First-principles data

Task: estimate the PBEsol+DMFT result for CoNi4Cu3 intermetallic (space group P1).
Answer: electronic heat capacity coefficient γ 110.56 mJ/(mol K²)